Calculated properties

Compound  Symmetry  Functional  Result
Cr4 W1  I4/m  DFT-r2SCAN  elastic constant (C16) -28.5 GPa
Al1 Zn1 Zr6  P4/mmm  DFT-r2SCAN  elastic constant (C11) 149 GPa; elastic constant (C12) 73.8 GPa; elastic constant (C13) 74.3 GPa; elastic constant (C33) 148 GPa; elastic constant (C44) 66.9 GPa; elastic constant (C66) 67.6 GPa
Au1 Cr1 Ni6  P4/mmm  DFT-r2SCAN  elastic constant (C11) 267 GPa; elastic constant (C12) 161 GPa; elastic constant (C13) 148 GPa; elastic constant (C33) 259 GPa; elastic constant (C44) 115 GPa; elastic constant (C66) 134 GPa
Ag2 Cd1 Se2 Si1 Te2  C2  r2SCAN+rVV10 and r2SCAN  elastic constant (C11) 54.7 GPa; elastic constant (C12) 37.3 GPa; elastic constant (C13) 34.8 GPa; elastic constant (C22) 58.6 GPa; elastic constant (C23) 43.7 GPa; elastic constant (C33) 68.5 GPa
CaLaRhPt  Amm2  DFT-r2SCAN  elastic constant (C44) 26.6 GPa; elastic constant (C55) 32.6 GPa; elastic constant (C66) 28.4 GPa
Ti2RhIr  P4/mmm  DFT-r2SCAN  elastic constant (C11) 310 GPa; elastic constant (C12) 190 GPa; elastic constant (C13) 177 GPa; elastic constant (C33) 323 GPa; elastic constant (C44) 69.5 GPa; elastic constant (C66) 106 GPa
Y8Sb3PTe4  R-3m  r2SCAN+rVV10  elastic constant (C11) 121 GPa; elastic constant (C12) 35.4 GPa; elastic constant (C13) 49.6 GPa; elastic constant (C33) 102 GPa; elastic constant (C44) 56.9 GPa; elastic constant (C14) -21.4 GPa
Eu1 Ge2 Ru2  I4/mmm  DFT-r2SCAN  elastic constant (C11) 200 GPa; elastic constant (C12) 78.4 GPa; elastic constant (C13) 69.1 GPa; elastic constant (C33) 144 GPa; elastic constant (C44) 57.5 GPa; elastic constant (C66) 82.4 GPa
Cs1 Ga3 S5  P2$_1$/c  r2SCAN+rVV10  elastic constant (C46) -1.0 GPa
B2 Ir5 Mg2 Si1  P4/mbm  DFT-r2SCAN  elastic constant (C11) 422 GPa; elastic constant (C12) 194 GPa; elastic constant (C13) 143 GPa; elastic constant (C33) 528 GPa; elastic constant (C44) 107 GPa; elastic constant (C66) 134 GPa
Ca3 Ge4 Ir2  C2/m  DFT-r2SCAN  elastic constant (C11) 106 GPa; elastic constant (C12) 60.6 GPa; elastic constant (C13) 40.4 GPa; elastic constant (C22) 157 GPa; elastic constant (C23) 36.6 GPa; elastic constant (C33) 166 GPa
In1 Mn1 S4 Sc1  Imma  DFT-r2SCAN  elastic constant (C44) 37.7 GPa; elastic constant (C55) 37.6 GPa; elastic constant (C66) 16.9 GPa
Ag3 Al2 Zn4  C2/m  DFT-r2SCAN  elastic constant (C44) 28.5 GPa; elastic constant (C55) 25.3 GPa; elastic constant (C66) 23.4 GPa; elastic constant (C15) 18.9 GPa; elastic constant (C25) -2.2 GPa; elastic constant (C35) 16.6 GPa
As1 Au1 Te2 Y4  P2/m  r2SCAN+rVV10  elastic constant (C46) 20.8 GPa
Fe1 Ga1 O6 Sb1  C2/c  r2SCAN+U  elastic constant (C44) 105 GPa; elastic constant (C55) 105 GPa; elastic constant (C66) 84.4 GPa; elastic constant (C15) 32.8 GPa; elastic constant (C25) 9.0 GPa; elastic constant (C35) 26.3 GPa
O8 Sr1 Th1 V2  I-4m2  DFT-r2SCAN  elastic constant (C11) 209 GPa; elastic constant (C12) 39.1 GPa; elastic constant (C13) 72.8 GPa; elastic constant (C33) 314 GPa; elastic constant (C44) 36.7 GPa; elastic constant (C66) 7.7 GPa
As1 Au1 Si1  C2  DFT-r2SCAN  elastic constant (C46) -13.4 GPa
Al1 Ba2 O6 Ta1  Fm-3m  DFT-r2SCAN  elastic constant (C11) 270 GPa; elastic constant (C12) 133 GPa; elastic constant (C44) 141 GPa
Au3 Mn1  Pmmn  DFT-r2SCAN  elastic constant (C11) 196 GPa; elastic constant (C12) 106 GPa; elastic constant (C13) 106 GPa; elastic constant (C22) 170 GPa; elastic constant (C23) 122 GPa; elastic constant (C33) 193 GPa
B4 Mo1 Ta1 W2  Pmm2  DFT-r2SCAN  elastic constant (C44) 239 GPa; elastic constant (C55) 213 GPa; elastic constant (C66) 268 GPa
Ag1 Ca1 Cr1 F6  P-31c  r2SCAN+U  elastic constant (C11) 105 GPa; elastic constant (C12) 70.2 GPa; elastic constant (C13) 37.3 GPa; elastic constant (C33) 37.1 GPa; elastic constant (C44) 14.0 GPa; elastic constant (C15) 3.8 GPa
Fe1 Pd1 Pt4  P4/mmm  DFT-r2SCAN  elastic constant (C11) 398 GPa; elastic constant (C12) 131 GPa; elastic constant (C13) 188 GPa; elastic constant (C33) 312 GPa; elastic constant (C44) 81.9 GPa; elastic constant (C66) 36.9 GPa
La3CoAl2O9  P-3m1  r2SCAN+U  elastic constant (C11) 407 GPa; elastic constant (C12) 122 GPa; elastic constant (C13) 113 GPa; elastic constant (C33) 416 GPa; elastic constant (C44) 135 GPa; elastic constant (C14) 11.5 GPa
Ga1 Pd1 Sc2  Pmma  DFT-r2SCAN  elastic constant (C11) 169 GPa; elastic constant (C12) 70.7 GPa; elastic constant (C13) 76.2 GPa; elastic constant (C22) 133 GPa; elastic constant (C23) 80.3 GPa; elastic constant (C33) 136 GPa